First-principles data

At the r²SCAN level, Cd$_3$Cu$_2$P$_{10}$ (R3m) shows an avg. Bader vol. (Cu) of 15.4 Å^3, an avg. Bader vol. (Cd) of 19.8 Å^3 and an avg. Bader vol. (P) of 20.0 Å^3.

According to r²SCAN, La2Co2SnC (Immm) has a minimum cobalt–carbon bond distance d$_{min}$ of 1.75 Å, a minimum cobalt–tin bond distance d$_{min}$ of 2.57 Å and a minimum lanthanum–carbon bond distance d$_{min}$ of 2.78 Å.

At the r²SCAN level, AlGaSc$_3$ (Cmcm) shows a formation energy per atom of -0.45 eV atom⁻¹.

According to r2SCAN with HSE06 band edges, C on O's site in Ba3Ti2O7 (Fmm2) (site 16e at 0.24 0.09 0.27, in the growth that favours it most) has a formation energy E$_f$ of the defect with charge -1 for a Fermi level at the top of the valence band of 6.55 eV and a formation energy E$_f$ of the defect with charge -2 for a Fermi level at the top of the valence band of 9.36 eV.